Calculated properties

1. Cmcm BaPd(010) on Fd-3m Bi2Ir2O7(100): r²SCAN+rVV10 work of separation 2.35 J/m², shortest distance across 2.38 Å, contact potential -2.59 eV
2. I-42d CuGaSe2(110) on I-42d MgSiAs2(110): r²SCAN+rVV10 work of separation 0.72 J/m², shortest distance across 2.24 Å, interface dipole 0.20 eV
3. B20 PdGa(100)/orthorhombic K2S3(100) stack: r²SCAN+rVV10 (remark: this method failed a lab check: work of separation) work of separation 0.73 J/m²
4. orthorhombic RuP2(010)/SiC(110) (F-43m) stack, fit 4: r²SCAN+rVV10 work of separation 2.49 J/m², shortest distance across 1.78 Å, interface dipole 0.0405 eV
5. orthorhombic Si2CN4(100)/cubic CsPbF3(110) stack: r²SCAN+rVV10 work of separation 1.31 J/m², shortest distance across 1.62 Å, interface dipole 1.78 eV
6. cubic V3Sn(110)/hexagonal Cr2AlC(0001) stack: r²SCAN+rVV10 work of separation 5.23 J/m², shortest distance across 2.12 Å, contact potential -0.90 eV
7. orthorhombic VB(010)/tetragonal Hf3Te2(001) stack: r²SCAN+rVV10 work of separation 1.69 J/m², shortest distance across 2.54 Å, contact potential 0.182 eV
8. α-CdP2(100)/cubic Si(110) stack: r²SCAN+rVV10 work of separation 1.44 J/m², shortest distance across 2.34 Å, interface dipole -1.05 eV
9. Chevrel-phase Mo3Te4(10-11)/tetragonal Mo5Si3(100) stack: r²SCAN+rVV10 work of separation 1.47 J/m², shortest distance across 2.60 Å, contact potential 0.72 eV
10. WO3(010) with a Rh(001) overlayer: r²SCAN+rVV10 (remark: this method failed a lab check: a work of adhesion's change between two substrates) work of separation 0.970 J/m², work of adhesion (at most twice the metal's surface energy) 0.967 J/m², contact angle 133 degrees
11. tetragonal GeO2(100)/cubic BaS(100) stack: r²SCAN+rVV10 work of separation 0.598 J/m², shortest distance across 2.74 Å, interface dipole 1.62 eV
12. rhombohedral NiS(10-11)/tetragonal Ba4As2O(101) stack: r²SCAN+rVV10 (remark: this method failed a lab check: work of separation) work of separation 1.36 J/m²
13. Ga(010) on MoSi2(110) (molybdenum disilicide structure): r²SCAN+rVV10 work of separation 2.30 J/m², work of adhesion (at most twice the metal's surface energy) 2.30 J/m², spacing 2.21 Å
14. F-43m CuBr(110) on P63/mmc MoSe2(0001): r²SCAN+rVV10 work of separation 0.16 J/m², shortest distance across 2.43 Å, interface dipole 0.41 eV
15. TiO2-terminated SrTiO3(001) with an Os(0001) overlayer: r²SCAN+rVV10 (remark: this method failed a lab check: a work of adhesion's change between two substrates) work of separation 1.75 J/m², work of adhesion (at most twice the metal's surface energy) 1.75 J/m², contact angle 121 degrees
16. monoclinic Ta2O5(100)/cubic PbTe(111) stack: r²SCAN+rVV10 work of separation 0.36 J/m², shortest distance across 2.84 Å, interface dipole 0.54 eV
17. rhombohedral CaPdF6(11-20)/tetragonal PrOCl(001) stack: r²SCAN+rVV10 work of separation 0.41 J/m², shortest distance across 2.48 Å, interface dipole -0.45 eV
18. delafossite CuCrO2(01-12)/cubic GaAs(110) stack: r²SCAN+rVV10 work of separation 0.63 J/m², shortest distance across 2.05 Å, interface dipole -0.29 eV
19. rock-salt KI(110)/hexagonal K3As(0001) stack, fit 2: r²SCAN+rVV10 work of separation 0.333 J/m², shortest distance across 3.20 Å, interface dipole 0.260 eV
20. tetragonal HfO2(101)/rhombohedral Sb2TeSe2(0001) stack: r²SCAN+rVV10 work of separation 0.32 J/m², shortest distance across 3.25 Å
21. cubic Ir(111)/monoclinic MoO2(10-1) stack, fit 2: r²SCAN+rVV10 work of separation 2.49 J/m², shortest distance across 2.00 Å, contact potential 0.750 eV
22. Fm-3m MgO(100) on F-43m NbFeSb(100): r²SCAN+rVV10 work of separation 1.13 J/m², shortest distance across 1.92 Å, interface dipole -0.85 eV
23. rhombohedral RbLaSe2(0001)/orthorhombic BaGeO3(001) stack: r²SCAN+rVV10 work of separation 0.282 J/m², shortest distance across 2.75 Å, interface dipole -0.666 eV
24. Fm-3m Fe3Al(100) on Pm-3m TmMg(100): r²SCAN+rVV10 work of separation 3.22 J/m², shortest distance across 2.59 Å, contact potential 0.820 eV